At the DD-RSH-CAM with spin-orbit coupling level, GaSi₄As (space group P2₁2₁2₁, No. 19) shows a calculated band-gap energy of 1.73 eV.

According to r2SCANh, ScAl₇Te₁₆O₄₄ (space group P1, No. 1) has a calculated band-gap energy of 4.05 eV.